r2SCAN run on VWTi2O8 (Cmmm) (remark: not the ground state) finished: cell volume V (Z = 2) = 255.8 Å³, volume per atom = 10.66 Å³
r2SCAN run on CrYF6 (R-3) finished: unit cell volume (hexagonal axes) = 362.6 Å³, number of atoms in the cell = 24, volume per atom = 15.11 Å³
MACE-MPA-0 (machine-learned potential) run on HfZrPb2O6 (P4mm) finished: volume of the unit cell = 148.8 Å³, number of formula units Z = 1, volume per atom = 14.88 Å³
HISS+SOC run on V2HfC2 (Immm) finished: volume of the unit cell (10 atoms) = 117.2 Å³
r2SCAN run on GaMg2 (P-62c) finished: unit-cell volume (Z = 6) = 353.3 Å³
rev-vdW-DF2 run on PbSe (Cmcm) finished: conventional cell volume = 229.6 Å³, number of atoms in the cell = 8, volume per atom = 28.70 Å³
BLYP run on Ag2SrSe2 (P-3m1) finished: cell volume V (5 atoms) = 136.5 Å³
PET-MAD-S 1.6 (machine-learned potential) run on AlInSb2 (Cm) finished: unit-cell volume (24 atoms) = 617.2 Å³, volume per atom = 25.71 Å³
LDA run on In2PAs (P-4m2) finished: unit-cell volume = 104.9 Å³, number of formula units Z = 1
MS2 run on RuTaWV (F-43m) finished: unit cell volume = 236.8 Å³, number of formula units Z = 4, volume per atom = 14.80 Å³
r2SCAN+SOC run on KPSSe2 (Immm) finished: cell volume V = 584.0 Å³, number of formula units Z = 4, volume per atom = 29.20 Å³
PBE run on Zn3Mg3SSe5 (Cm) finished: unit cell volume = 590.2 Å³, number of atoms in the cell = 24
r2SCAN run on Zn3Pd5 (Cmmm) finished: unit cell volume = 229.3 Å³, number of atoms in the cell = 16
MACE-MPA-0 (machine-learned potential) run on ilmenite-type NbNaO3 (R-3) finished: conventional cell volume (hexagonal axes) = 405.8 Å³, number of atoms in the cell = 30
r2SCAN run on Ga7B3 (P-1) finished: unit cell volume (Z = 8) = 1319 Å³
r2SCAN run on PbLi2GeS4 (I-42m) finished: unit cell volume (16 atoms) = 334.9 Å³
PBEsol run on Ga4Bi3N (Pm-3m) finished: unit cell volume = 180.8 Å³, number of atoms in the cell = 8, volume per atom = 22.60 Å³
PBEsol run on TiZr3O (Pm-3m) finished: conventional cell volume = 86.90 Å³, number of atoms in the cell = 5
r2SCAN run on Nd4Zn12PbSnGe4 (Pmm2) finished: unit-cell volume (22 atoms) = 433.2 Å³, volume per atom = 19.69 Å³
GFN1-xTB (tight binding) run on WNbSe4 (Pmma) finished: unit cell volume = 219.2 Å³, number of atoms in the cell = 12
PBE run on Ga3P2As (P3m1) finished: volume of the conventional unit cell = 130.6 Å³, number of formula units Z = 1, volume per atom = 21.77 Å³
r2SCAN+rVV10 run on Cu3NaS2 (I-42d) finished: unit cell volume = 799.7 Å³, number of atoms in the cell = 48
r2SCAN run on WRu (R-3m) finished: volume of the unit cell (hexagonal axes, Z = 3) = 89.12 Å³
r2SCAN+D3(BJ) run on TiSOCl6 (P-1) finished: unit-cell volume (Z = 2) = 437.8 Å³